Simulation summary

Task: estimate the r2SCAN result for Sc<sub>2</sub>TaN<sub>3</sub> (C2/m, monoclinic).
Answer: unit cell volume (Z = 4) 262.3 Å³